Simulation summary

Compound  Space group  Method  Result
AlGaO₃  P2₁/m, #11  HSE06 hybrid DFT  volume of the conventional unit cell 106.5 Å³; number of atoms in the cell 10; volume per atom 10.65 Å³
Sr2TcO4  I4/mmm  r²SCAN+rVV10  cell volume (Z = 2) 193.3 Å³; volume per atom 13.81 Å³
C₂CdN₂Ni  Cm, #8  r²SCAN+rVV10  volume of the unit cell 505.8 Å³; number of atoms in the cell 36
CuF₈Ir  Imm2, #44  DFT (PBEsol)  cell volume V 266.3 Å³; number of atoms in the cell 20